Calculated properties

Within r²SCAN, Ca2Cu4Zn3Al [#115] is found to have an abs. cross section per particle volume (small sphere in water, 400–700 nm) of 28 μm²/μm³ and an abs. cross section per particle volume (small sphere in water, 700–1350 nm) of 2.2 μm²/μm³.